We ran HSE06+D3 on α-PbO in P4/nmm and found that its unit cell volume is 76.48 Å³ and its number of atoms in the cell is 4.
When ordered HgTe0.25Se0.75 in P-43m is calculated with DFT-PBE, the unit cell volume is 258.2 Å³, the number of atoms in the cell is 8 and the volume per atom is 32.27 Å³.
When intermetallic Fe7Co11 in P4/mmm is calculated with DFT-r2SCAN, the unit cell volume is 203.4 Å³ and the number of formula units Z is 1.
We ran B3LYP on Cs3Sb2I9 in P-3m1 and found that its unit cell volume (Z = 1) is 753.2 Å³.
When ScZr3Ni2 in Fmm2 is calculated with DFT-r2SCAN, the unit cell volume is 439.2 Å³ and the number of atoms in the cell is 24.
When SbB3N4 in P-6m2 is calculated with DFT (LDA), the unit cell volume is 86.34 Å³ and the number of atoms in the cell is 8.
We ran DFT-r2SCAN on TaVB2C in P3m1 and found that its unit cell volume is 46.10 Å³ and its number of formula units Z is 1.
When BaSrAuAs in F-43m is calculated with r2SCANh, the unit cell volume is 475.6 Å³ and the number of formula units Z is 4.